DFT results

When CsTaTeO6 (space group P4122) (element: Cs) is calculated with r2SCAN, harmonic, at constant volume, the constant-volume heat capacity at 298 K (r2SCAN, harmonic approximation) is 170.1 J/(mol K).

When Cu₄Ni₂Sn₃Sb₃ (space group R32, no. 155) is calculated with PBEsol+DMFT, the electronic heat capacity coefficient is 12.76 mJ/(mol K²).

When La₅Si₂Bi₂ (space group Cmce, no. 64) is calculated with r2SCAN+rVV10, the energy above hull (E_hull) is 16 meV/atom, the cohesive energy is 4.96 eV per atom, the density of states at the Fermi level is 0.69 per eV per atom, the band-structure Sommerfeld coefficient γ_band is 14.58 mJ/(mol K²), the ρ is 6.97 g/cm^3 and the formation energy per atom including spin-orbit coupling is -0.966 eV per atom.

When LaMn₂Ge₂ (space group I4/mmm, no. 139) is calculated with r2SCAN, the vib. entropy (50 K) is 17.0 J/(mol K), the vib. entropy (100 K) is 59.0 J/(mol K), the vib. entropy (200 K) is 128.0 J/(mol K), the vib. entropy (298 K) is 174.0 J/(mol K), the vib. entropy (600 K) is 258.5 J/(mol K) and the vib. entropy (1000 K) is 322.0 J/(mol K).